Simulation summary

1. Hf1 O8 Sn1 Zr2 (space group P-42m): PBEsol volume of the unit cell (Z = 1) 132.8 Å³
2. NaLiBa2Pd2H6 (space group P-3m1): revPBE volume of the unit cell 194.7 Å³, number of atoms in the cell 12, volume per atom 16.22 Å³
3. In2 Sc3 Zn1 (space group P4/mmm): PET-MAD-S 1.6 (machine-learned potential) volume of the unit cell 126.4 Å³, number of formula units Z 1, volume per atom 21.06 Å³
4. CuZr (space group Cmcm): EAM (force field) (remark: doubtful: it relaxed to a cell whose proportions differ from the given one's by over 8%) volume of the unit cell 145.5 Å³, number of atoms in the cell 8